Simulation summary

Task: estimate the HSE06 hybrid DFT result for Ti on Al's site in amorphous Al2O3 (mean over sites) (remark: this method missed its lab check; a learned potential made the glass; only 2 of 6 sites gave a value).
Answer: vertical level above valence band (charge 0 to -1) 6.31 eV and vertical level below conduction band (charge 0 to -1) -0.70 eV

Task: estimate the r2SCAN meta-GGA result for the point defect Y_La in La3Cu3Sb4 (No. 220) (1 of 12 replaced).
Answer: lattice constant a 9.864 Å, mean distance from the doped site to its 12 nearest neighbours 3.241 Å and change in volume per atom -0.744 %